formula & symmetry & theory & remark & result \\
\hline
Ba3Cd2Sb4 & C2/m & HSE06 + spin-orbit coupling & - & 300 K undoped thermopower along the axis of third-highest σ 53 μV K⁻¹; 600 K undoped thermopower along the axis of third-highest σ 92 μV K⁻¹; 900 K undoped thermopower along the axis of third-highest σ 135 μV K⁻¹ \\
Ga$_{5}$P$_{3}$Se$_{3}$ & Pmm2, No. 25 & r2SCAN + spin-orbit coupling & The undoped crystal's own electrons and holes change the coefficient by 10 μV/K or more up to 10¹⁸ per cm³ at 900 K, and the second set's often at heavier doping and lower temperature too. Those values hang on the gap, and on giving electrons and holes the same relaxation time. r2SCAN usually makes a gap too narrow. HSE06 gives these bands a gap of 1.58 eV & 600 K thermoelectric power (TEP) without doping -512 μV K⁻¹; 900 K thermoelectric power (TEP) without doping -382 μV K⁻¹ \\
SnHg$_{2}$Se$_{4}$ & I$\bar{4}$, No. 82 & HSE06 + spin-orbit coupling & - & 600 K thermoelectric power (TEP) without doping -564 μV K⁻¹; 900 K thermoelectric power (TEP) without doping -375 μV K⁻¹ \\
CdHgTe$_{2}$ & R3m, No. 160 & HSE06 + spin-orbit coupling & - & 300 K thermoelectric power (TEP) without doping -438 μV K⁻¹; 600 K thermoelectric power (TEP) without doping -214 μV K⁻¹; 900 K thermoelectric power (TEP) without doping -146 μV K⁻¹ \\